Q: What does r2SCAN+D3 give for amorphous Ge9Sb9Te50.8Se31.2 (remark: a learned potential made the glass)?
A: The formation energy is -0.012 eV/atom.

Q: What does r2SCAN+D3 give for amorphous Ge39Si15Se46 (remark: a learned potential made the glass)?
A: The formation energy is -0.133 eV/atom.

Q: What does r2SCAN meta-GGA give for amorphous (SiO$_{2}$)$_{0.534}$(MgO)$_{0.419}$(Ta$_{2}$O$_{5}$)$_{0.047}$ (remark: a learned potential made the glass)?
A: The formation energy is -2.918 eV/atom.

Q: What does r2SCAN meta-GGA give for amorphous Si91Mg9 oxynitride with 16% N (remark: a learned potential made the glass)?
A: The formation energy is -2.541 eV/atom.